Computed values

DFT-HSE06 predicts that Hg2OsCl8 [C2/m, monoclinic] has a calculated least direct gap of 2.35 eV.